DFT results

Cd2GeSiP4 in I-4; LDA; unit cell volume: 335.6 Å³; number of formula units Z: 2; volume per atom: 20.97 Å³
HfFe3As4 in Pm; r2SCAN; unit cell volume: 131.6 Å³; number of atoms in the cell: 8; volume per atom: 16.45 Å³
dinickel boride in C2/m; r2SCAN; cell volume (Z = 4): 106.6 Å³
Mg2HfGeSe6 in R3; HSE12s; volume of the conventional unit cell (hexagonal axes, 30 atoms): 699.0 Å³; volume per atom: 23.30 Å³
KTaP2 in I-42d; vdW-DF2; unit cell volume (16 atoms): 515.2 Å³
CdZn2O3 in Cc; HSE06; volume of the conventional unit cell: 317.3 Å³; number of atoms in the cell: 24; volume per atom: 13.22 Å³
PrLuSe3 in Cmcm; PBE; unit cell volume (Z = 4): 532.8 Å³
MnFeIr4 in P4/mmm; r2SCAN; unit cell volume (Z = 2): 163.9 Å³
dolomite calcium magnesium carbonate; PBEsol; unit-cell volume (hexagonal axes): 318.9 Å³; number of atoms in the cell: 30
Li2MgSi2O6 in R-3; MACE-MPA-0 (machine-learned potential); unit cell volume (hexagonal axes, Z = 3): 352.6 Å³
Bi4P2Se3 in P-3m1; HSE06+D3; unit-cell volume (Z = 1): 241.8 Å³; volume per atom: 26.86 Å³
Sc3Sb2Te in P63/mmc; PBEsol; volume of the conventional unit cell: 294.9 Å³; number of formula units Z: 2
potassium osmate in I4/mmm; r2SCAN; unit cell volume (Z = 2): 199.8 Å³
IrPtO4 in Cmmm; PBEsol; unit-cell volume (12 atoms): 129.2 Å³; volume per atom: 10.76 Å³
Li6Mn5O8 in C2; r2SCAN; unit cell volume: 400.1 Å³; number of formula units Z: 2
GeSnO3 in Pm-3m; vdW-DF-cx; conventional cell volume: 64.87 Å³; number of atoms in the cell: 5
SrCaBiTaO6 in P21; r2SCAN; unit cell volume (20 atoms): 285.4 Å³; volume per atom: 14.27 Å³
Th2Cu2In in P4/mbm; r2SCAN; cell volume: 227.0 Å³; number of atoms in the cell: 10
CoPtCu6 in P-6m2; MACE-MPA-0 (machine-learned potential); volume of the unit cell: 99.72 Å³; number of formula units Z: 1
CaBaHfZrO6 in Pm; SevenNet-0+D3(BJ) (machine-learned potential); volume of the conventional unit cell: 142.9 Å³; number of formula units Z: 1
Sr2Pd3GaAl4 in P-4m2; r2SCAN; conventional cell volume: 202.9 Å³; number of atoms in the cell: 10; volume per atom: 20.29 Å³
HfSi3C4 in P-4m2; PBEsol; unit cell volume (8 atoms): 92.72 Å³
Zr4NiCu in I422; PBEsol; volume of the unit cell: 215.7 Å³; number of formula units Z: 2
Sr3Zr2SnO9 in P4/mmm; SevenNet-l3i5 (machine-learned potential); unit-cell volume (15 atoms): 217.7 Å³; volume per atom: 14.51 Å³